First-principles data

AgCuF6 (space group R-3) by r²SCAN -> total magnetic moment 0.00 μB per formula unit
Ba4ZrTaRu2O12 (space group R-3m) by r²SCAN (remark: another spin order may be lower) -> magnetic moment 3.0 μB/formula unit
Zr2WMn3 (space group R-3m) by r²SCAN -> net moment 4.00 μB/formula unit
Na4SiO4 (tetrasodium orthosilicate) (space group P-1) by GGA-PBE -> net moment 0.00 μB/formula unit
MgBeB (space group F-43m) by GGA-PBE -> total magnetic moment 0.00 μB/formula unit
RuCl2F2 (space group Cmmm) by r2SCAN+rVV10 -> net magnetic moment 0.00 μB/formula unit
Cu3Co4Ni5 (space group Pmm2) by GGA-PBEsol (remark: another spin order may be lower) -> magnetic moment per formula unit 9.29 μB
MgPtP (space group F-43m) by r²SCAN -> total magnetic moment 0.00 μB per formula unit
LaBi2O4I (space group P4/mmm) by r2SCAN+rVV10 -> net moment per formula unit 0.00 μB
CdMnGa4S8 (space group P-4) by r²SCAN -> magnetic moment per formula unit 0.00 μB
YSc2ZrTiN5 (space group R3m) by r²SCAN -> magnetic moment 0.00 μB per formula unit
YZrSb (space group I4/mmm) by r²SCAN (remark: the magnetic order is undecided) -> total spin moment 0.34 μB per formula unit